Within r²SCAN+rVV10 with HSE06 band edges, BP(110) deposited on cubic HfO₂(111) is found to have a hole barrier from BP into HfO₂ of 3.44 eV and an electron barrier from HfO₂ into BP of -0.0385 eV. Within r²SCAN+rVV10 with HSE06 band edges, SrMoO₄(112) deposited on YNbO₄(010) is found to have a hole barrier from SrMoO₄ into YNbO₄ of -0.269 eV and an electron barrier from YNbO₄ into SrMoO₄ of -0.271 eV. Sb₂Te₂Se(0001) deposited on Tb₂O₂Te(101) was studied in r²SCAN+rVV10 with HSE06 band edges (remark: 4f levels left out), where its hole barrier from Sb₂Te₂Se into Tb₂O₂Te equals -0.260 eV and its electron barrier from Tb₂O₂Te into Sb₂Te₂Se equals -1.82 eV. R-3 CaSnO3(10-14) on P-4m2 InGaSb2(100) [zincblende (110)] was studied in r²SCAN+rVV10 with HSE06 band edges, where its hole barrier from CaSnO₃ into InGaSb₂ equals -3.68 eV and its electron barrier from InGaSb₂ into CaSnO₃ equals 1.02 eV. Within r²SCAN+rVV10 with HSE06 band edges, ScAlN₂(010) [wurtzite (10-10)] deposited on trigonal La₂O₃(0001) is found to have a hole barrier from ScAlN₂ into La₂O₃ of 1.58 eV and an electron barrier from La₂O₃ into ScAlN₂ of 0.51 eV. Within r²SCAN+rVV10 with HSE06 band edges, InP(110) deposited on NdAlO₃(112̄0) (remark: 4f levels left out) is found to have a hole barrier from InP into NdAlO₃ of 2.71 eV and an electron barrier from NdAlO₃ into InP of -1.58 eV. Within r²SCAN+rVV10 with HSE06 band edges, R-3m RbLaS2(10-14) on Fm-3m MgO(100) is found to have a hole barrier from RbLaS₂ into MgO of 1.09 eV and an electron barrier from MgO into RbLaS₂ of -2.17 eV. Si(111) deposited on YF₃(101) was studied in r²SCAN+rVV10 with HSE06 band edges, where its hole barrier from Si into YF₃ equals 7.14 eV and its electron barrier from YF₃ into Si equals -2.06 eV. F-43m InP(100) on Fm-3m PbS(100) was studied in r²SCAN+rVV10 with HSE06 band edges, where its hole barrier from InP into PbS equals -0.237 eV. Within r²SCAN+rVV10 with HSE06 band edges, Fm-3m BaSe(100) on F-43m GaAs(110) is found to have a hole barrier from BaSe into GaAs of -0.76 eV and an electron barrier from GaAs into BaSe of 0.61 eV. P4/nmm ThOTe(001) on P63/mmc MoSe2(0001) was studied in r²SCAN+rVV10 with HSE06 band edges, where its hole barrier from ThOTe into MoSe₂ equals -0.127 eV and its electron barrier from MoSe₂ into ThOTe equals -0.987 eV. YN(100) deposited on Ag₂BaGeS₄(001) was studied in r²SCAN+rVV10 with HSE06 band edges, where its hole barrier from YN into Ag₂BaGeS₄ equals 0.749 eV and its electron barrier from Ag₂BaGeS₄ into YN equals 0.187 eV. ZnSiAs₂(110) deposited on Si(110) was studied in HSE06 hybrid DFT (remark: not checked against measurements), where its hole barrier from ZnSiAs₂ into Si equals -0.15 eV and its electron barrier from Si into ZnSiAs₂ equals 0.42 eV. Within r²SCAN+rVV10 with HSE06 band edges, F-43m GaN(110) on R-3m RbSmSe2(10-14) (remark: 4f levels left out) is found to have a hole barrier from GaN into RbSmSe₂ of -0.21 eV and an electron barrier from RbSmSe₂ into GaN of 0.28 eV. NaCl(100) deposited on AlAs(100) was studied in r²SCAN+rVV10 with HSE06 band edges, where its hole barrier from NaCl into AlAs equals -4.18 eV and its electron barrier from AlAs into NaCl equals 0.52 eV. SrSe(100) deposited on AlF₃(011̄2) was studied in r²SCAN+rVV10 with HSE06 band edges, where its hole barrier from SrSe into AlF₃ equals 7.04 eV and its electron barrier from AlF₃ into SrSe equals -0.763 eV. P-43m Cu3TaSe4(110) on F-43m BP(110) was studied in r²SCAN+rVV10 with HSE06 band edges, where its hole barrier from Cu₃TaSe₄ into BP equals -0.31 eV and its electron barrier from BP into Cu₃TaSe₄ equals 0.14 eV. AlAs(110) deposited on AlInP₂(112) [zincblende (110)], fit 4 was studied in r²SCAN+rVV10 with dielectric-dependent hybrid r²SCAN band edges (remark: this method missed its lab check), where its hole barrier from AlAs into AlInP₂ equals 0.05 eV and its electron barrier from AlInP₂ into AlAs equals -0.08 eV. Within r²SCAN+rVV10 with HSE06 band edges, F-43m InP(100) on F-43m CdSe(100), fit 4 is found to have a hole barrier from InP into CdSe of 0.06 eV. MgAl₂O₄(100) deposited on InP(100), fit 2 was studied in r²SCAN+rVV10 with HSE06 band edges, where its hole barrier from MgAl₂O₄ into InP equals -3.11 eV and its electron barrier from InP into MgAl₂O₄ equals 2.78 eV. Within r²SCAN+rVV10 with HSE06 band edges, InGaSb₂(100) [zincblende (110)] deposited on K₂S(111) is found to have a hole barrier from InGaSb₂ into K₂S of 0.34 eV and an electron barrier from K₂S into InGaSb₂ of -2.90 eV. Within r²SCAN+rVV10 with HSE06 band edges, AlGaN₂(010) [wurtzite (10-10)] deposited on BaS₃(001) is found to have a hole barrier from AlGaN₂ into BaS₃ of -0.62 eV and an electron barrier from BaS₃ into AlGaN₂ of 1.32 eV. Si(100) deposited on hexagonal GaN(112̄0) was studied in r²SCAN+rVV10 with HSE06 band edges, where its hole barrier from Si into GaN equals 2.13 eV and its electron barrier from GaN into Si equals 0.0438 eV. In the lab, the interface of GaN with Si shows a valence band offset of 1.8 eV (in size) and a conduction band offset of 0.5 eV (in size). Within r²SCAN+rVV10, CdZnTe₂(100) [zincblende (110)] deposited on HgCdTe₂(112) [zincblende (110)], fit 4 (remark: not checked against measurements) is found to have a hole barrier from CdZnTe₂ into HgCdTe₂ of -0.11 eV and an electron barrier from HgCdTe₂ into CdZnTe₂ of 0.96 eV.